First-principles data

Crystal; Space group; Method; Result
Al4ZrTi2O12; R-3; PBEsol; "volume of the unit cell (hexagonal axes) 558.6 Å³; number of atoms in the cell 57; volume per atom 9.801 Å³"
Zr2Ni3CuGa2; P3m1; SevenNet-0 (machine-learned potential); "unit-cell volume 119.1 Å³; number of formula units Z 1; volume per atom 14.89 Å³"
Ba2SnS5; P21/c; r²SCAN+rVV10; "conventional cell volume 860.5 Å³; number of formula units Z 4"
BiPO4 (bismuth phosphate); I-42m; r²SCAN; "cell volume 154.0 Å³; number of atoms in the cell 12; volume per atom 12.83 Å³"
BaTa2O6 (barium metatantalate); P4/mmm; TM; "cell volume 128.2 Å³; number of formula units Z 1"
HfVF6; Fm-3m; HSE06; unit-cell volume (32 atoms) 543.0 Å³
InVO4; Cmcm; r²SCAN+rVV10; cell volume (24 atoms) 320.1 Å³
In3Te4; R-3m; optB86b-vdW; "volume of the unit cell (hexagonal axes) 649.3 Å³; number of formula units Z 3"
ordered In0.5Ga0.5As; P3m1; PET-OMat-S (machine-learned potential); "volume of the conventional unit cell 107.1 Å³; number of atoms in the cell 4"
HfTa3SiC2; Cmcm; MACE-MPA-0 (machine-learned potential); "unit cell volume 390.0 Å³; number of formula units Z 4"
Ta4Nb5; I4/mmm; r²SCAN; volume of the conventional unit cell (18 atoms) 324.4 Å³
Fe6PtNi5; P4/mmm; PET-OMat-S (machine-learned potential); "cell volume 140.8 Å³; number of atoms in the cell 12"
GaAlSSe2; Cc; r²SCAN; cell volume (Z = 4) 485.1 Å³
PtCu8; I4/mmm; r²SCAN; cell volume V (Z = 2) 215.3 Å³
PdLiIn2; Fm-3m; SCAN; "cell volume 274.6 Å³; number of formula units Z 4"
AgRhS2; R-3m; HSE06; "conventional cell volume (hexagonal axes) 231.5 Å³; number of atoms in the cell 12"